Calculated properties

We ran r²SCAN+rVV10 with HSE06 band edges on In-site Fe in ordered In0.875Al0.125P (F-43m) (Wyckoff site 4a, x = 0, y = 0, z = 0) and found that its zero-phonon line energy E_ZPL for capture of a hole by the defect with charge -1 is 1.07 eV, its reorganization energy for hole capture by the q = -1 defect is 0.09 eV, its Eem (radiative h⁺ capture, initial charge -1) is 0.98 eV and its PL FWHM (300 K, hole capture, initial charge -1) is 0.16 eV.
When O-site N in double perovskite tricalcium tellurate (site multiplicity 4, Wyckoff letter e, coordinates 0.17 0.18 0.45) is calculated with r²SCAN with HSE06 band edges, the zero-phonon line (ZPL) for electron capture at q = 0 is 2.92 eV, the relaxation energy E_rel (electron capture, initial charge 0) is 1.23 eV, the ⟨ħω⟩ (e⁻ capture, initial q = 0) is 57 meV, the HR factor S, lower limit (e⁻ capture, charge state 0) is 21.5, the classical ΔEb for nonradiative electron capture at charge 0 is 0.58 eV and the emission maximum assuming radiative electron capture by a center of charge 0 is 1.69 eV.
We ran r²SCAN with HSE06 band edges on Mg-site Li in bridgmanite (magnesium metasilicate) (Pnma) (remark: further charges may be stable) and found that its zero-phonon line (ZPL) for electron capture at q = 0 is 6.47 eV, its relaxation energy E_rel (electron capture, initial charge 0) is 1.53 eV, its ⟨ħω⟩ (e⁻ capture, initial q = 0) is 80 meV, its HR factor S, lower limit (e⁻ capture, charge state 0) is 19.0, its classical ΔEb for nonradiative electron capture at charge 0 is 4.00 eV and its emission maximum assuming radiative electron capture by a center of charge 0 is 4.94 eV.
We ran r²SCAN+rVV10 with HSE06 band edges on a Cs-on-Ag antisite defect in orthorhombic AgCsCl2 and found that its zero-phonon line (ZPL) for electron capture at q = +1 is 3.11 eV, its relaxation energy E_rel (electron capture, initial charge +1) is 0.89 eV, its ⟨ħω⟩ (e⁻ capture, initial q = +1) is 24 meV, its classical ΔEb for nonradiative electron capture at charge +1 is 1.40 eV, its emission maximum assuming radiative electron capture by a center of charge +1 is 2.22 eV and its photoluminescence linewidth at 300 K for recombination of a conduction-band electron with the defect in charge state +1 is 0.52 eV.